Calculated properties

Ag5BrI4 in I4/mmm, (110)-plane biaxial strain: +1%; r2SCAN; strain energy: 0.938 meV atom⁻¹; mean in-plane stress σ_∥ (positive = tensile): 0.522 GPa
Al2NiV2B2 in Cmmm, (001)-plane biaxial strain: -3%; MACE-MPA-0 (machine-learned potential); strain energy: 20.53 meV atom⁻¹; mean in-plane stress σ_∥ (positive = tensile): -10.12 GPa
tellurium disulfide in C2, (100)-plane biaxial strain: +2.4%; r2SCAN+D4; strain energy: 4.772 meV atom⁻¹; mean in-plane stress σ_∥ (positive = tensile): 1.183 GPa
zirconium(IV) selenide in R-3m, (0001)-plane biaxial strain: +1.5%; BEEF-vdW; strain energy: 4.242 meV atom⁻¹; mean in-plane stress σ_∥ (positive = tensile): 1.582 GPa
Hg4MgSe4Te in I-4m2, (001) in-plane biaxial strain of +3.6%, no out-of-plane cell relaxation; PBEsol; strain energy: 22.74 meV atom⁻¹; mean in-plane stress σ_∥ (positive = tensile): 3.181 GPa
AlGa2P3 in Cm, (010)-plane biaxial strain: +1%; GFN1-xTB (tight binding); strain energy: 1.936 meV atom⁻¹; mean in-plane stress σ_∥ (positive = tensile): 1.394 GPa
Co6WTa in Pmm2, (001)-plane biaxial strain: +1%; EAM (force field); strain energy: 1.980 meV atom⁻¹; mean in-plane stress σ_∥ (positive = tensile): 2.572 GPa
BeNaAs in P63/mmc, (10-10) in-plane biaxial strain of +2%, no out-of-plane cell relaxation; LDA; strain energy: 5.332 meV atom⁻¹; mean in-plane stress σ_∥ (positive = tensile): 2.309 GPa
CaSbO3 in R-3, +3% shear, axes [11-20] and [0001]; SevenNet-l3i5 (machine-learned potential); strain energy: 2.058 meV atom⁻¹; shear component of the stress tensor: 1.556 GPa
lithium hexafluorotitanate in P-31m, +2.25% shear, axes [0001] and [1-100]; PET-MAD-S 1.6 (machine-learned potential); strain energy: 0.803 meV atom⁻¹; shear component of the stress tensor: 1.130 GPa
Li2Ta2SeS3 in P3m1, -1.5% uniaxial strain along [1-100]; PBEsol; strain energy: 2.112 meV atom⁻¹; uniaxial stress (tension positive): -2.873 GPa
chalcopyrite cadmium tin diphosphide, +4.5% shear, axes [110] and [001]; LDA; strain energy: 6.720 meV atom⁻¹; shear component of the stress tensor: 1.930 GPa
SnInMgSb in P4mm, +1.5% axial strain along [001] at fixed cross-section; r2SCAN; strain energy: 0.455 meV atom⁻¹; uniaxial stress (tension positive): 0.329 GPa
M-fergusonite lutetium orthoniobate, (001)-plane biaxial strain: +1%; r2SCAN; strain energy: 1.370 meV atom⁻¹; mean in-plane stress σ_∥ (positive = tensile): 1.830 GPa
TaLaBa2O6 in P21/c, (010)-plane biaxial strain: +1.2%; r2SCAN; strain energy: 3.004 meV atom⁻¹; mean in-plane stress σ_∥ (positive = tensile): 2.633 GPa
stannic sulfide in Fd-3m, -3.6% [001] uniaxial strain; r2SCAN; strain energy: 5.018 meV atom⁻¹; uniaxial stress (tension positive): -1.839 GPa
BSeCl in Amm2, +2% axial strain along [010] at fixed cross-section; PET-OMAD-S+D3(BJ) (machine-learned potential) (remark: doubtful: it relaxed to a cell whose proportions differ from the given one's by over 8%); strain energy: 0.444 meV atom⁻¹; uniaxial stress (tension positive): 0.319 GPa
Zn5Hg3S6Se2 in P3m1, (0001)-plane biaxial strain: +0.8%; optPBE-vdW; strain energy: 0.778 meV atom⁻¹; mean in-plane stress σ_∥ (positive = tensile): 0.724 GPa
cubic cadmium(II) telluride, +4.5% shear, axes [001] and [110]; optB88-vdW; strain energy: 3.838 meV atom⁻¹; shear component of the stress tensor: 0.747 GPa
beta-beryllium monoxide, (001) in-plane biaxial strain of +2.4%, no out-of-plane cell relaxation; Tersoff (force field); strain energy: 13.62 meV atom⁻¹; mean in-plane stress σ_∥ (positive = tensile): 10.48 GPa
cubic antiperovskite SnBa3O, (110)-plane biaxial strain: +2.4%; PBEsol; strain energy: 9.217 meV atom⁻¹; mean in-plane stress σ_∥ (positive = tensile): 1.950 GPa
Al3B4P5As2 in Imm2, (010)-plane biaxial strain: +0.75%; rMS-RPBEl; strain energy: 1.506 meV atom⁻¹; mean in-plane stress σ_∥ (positive = tensile): 2.043 GPa
zinc aluminate spinel in Fd-3m, (110) in-plane biaxial strain of -3%, no out-of-plane cell relaxation; PET-MAD-S 1.6 (machine-learned potential); strain energy: 26.67 meV atom⁻¹; mean in-plane stress σ_∥ (positive = tensile): -16.14 GPa
SnCeO4 in P4/mmm, (001)-plane biaxial strain: -4.5%; PBEsol; strain energy: 73.99 meV atom⁻¹; mean in-plane stress σ_∥ (positive = tensile): -22.52 GPa
Sn3Au3AgIn2 in P3m1, +6.75% shear, axes [11-20] and [0001]; HSE06; strain energy: 5.702 meV atom⁻¹; shear component of the stress tensor: 1.208 GPa
CdMgS2 in P3m1, -1% [1-100] uniaxial strain; r2SCAN; strain energy: 0.432 meV atom⁻¹; uniaxial stress (tension positive): -0.514 GPa
Al2PAs in R3m, (0001)-plane biaxial strain: +1.5%; r2SCAN; strain energy: 5.543 meV atom⁻¹; mean in-plane stress σ_∥ (positive = tensile): 2.689 GPa
paratellurite (tellurium(IV) oxide), +2% [001] uniaxial strain; PBEsol; strain energy: 1.812 meV atom⁻¹; uniaxial stress (tension positive): 2.060 GPa
SnGe4Se5 in C2/m, -1% [100] uniaxial strain; MACE-MPA-0 (machine-learned potential); strain energy: 0.324 meV atom⁻¹; uniaxial stress (tension positive): -0.433 GPa
In7NAs6 in R3m, +1.6% biaxial strain in the (0001) plane; r2SCAN; strain energy: 4.797 meV atom⁻¹; mean in-plane stress σ_∥ (positive = tensile): 1.850 GPa
ZnMgTe2 in P-4m2, -1.2% [001] uniaxial strain; r2SCAN; strain energy: 0.524 meV atom⁻¹; uniaxial stress (tension positive): -0.425 GPa
Ni3FeS4 in P-43m, (001) in-plane biaxial strain of +3%, no out-of-plane cell relaxation; MACE-MPA-0 (machine-learned potential); strain energy: 11.66 meV atom⁻¹; mean in-plane stress σ_∥ (positive = tensile): 3.386 GPa